Crystal  Symmetry  System  Theory  Remark  Result  experimental value
CsSn  P4₂/nmc, No. 137  temperature: 300, doping: 20  r²SCAN  -  conductivity mass with 10²⁰ electrons per cm³ at 300 K 0.60 mₑ; complexity factor with 10²⁰ electrons per cm³ at 300 K 5.1; peak power factor with electrons at 300 K for 10 fs along the best axis 16.3 μW/(cm K²); conductivity mass with 10²⁰ holes per cm³ at 300 K 5.81 mₑ; complexity factor with 10²⁰ holes per cm³ at 300 K 1.1; peak power factor with holes at 300 K for 10 fs along the best axis 10.7 μW/(cm K²)  -
BaMgGe2  Pnma  -  PBEsol  -  density 5.06 g/cm³; states at Fermi level 0.23 per eV per atom  -
HgZn4S5  R3m  -  PET-MAD-S 1.6 (machine-learned potential)  -  volume 20.8 Å³/atom  -
LiMgAu  Pnma, No. 62  -  r²SCAN  -  density 7.40 g/cm³; energy above competing phases 42 meV/atom; cohesive energy 2.70 eV/atom; states at Fermi level 0.31 per eV per atom  -
MnB3  C2/m  double counting: fixed, kelvin: 600  PBEsol+DMFT at 600 K with a fixed double counting  -  magnetic ions' share of the states at the poorer edge of the gap by DMFT, taken as 0 if there is no gap or a wide band sets it 0.0 %; mean lasting moment of the Mn atoms by DMFT 0.1 μB  -
CaCoO₂  Fd3̄m, No. 227  -  r2SCAN+U  -  volume 11.5 Å³/atom  -
Hg₃S₂  P3₂21, No. 154  -  HSE06+D3  -  computed least direct gap 1.96 eV; computed band gap with spin-orbit coupling 1.71 eV; density 9.25 g/cm³; energy above competing phases 29 meV/atom  -
copper(I) bromide  P6₃mc, No. 186  same cell size and shape as CuCl  PBE  -  mean electron effective mass 0.15 m_e  unstrained CuBr (phase not stated): electron mass 0.21 m_e (weighted average over directions)
TiTaC₂  P4/mmm, No. 123  -  PBEsol  -  volume 10.5 Å³/atom  -
Nb₂B₃  Cmcm, No. 63  -  r²SCAN  -  formation energy -0.82 eV/atom  -
cesium silver bismuth chloride  P3̄m1, No. 164  -  r2SCAN, of the electrons alone  -  birefringence 0.065; refractive index 1.805  -
ZrSiC₂  R3m, No. 160  -  PBE  without LO-TO splitting  highest zone-center phonon frequency 748 cm-1  -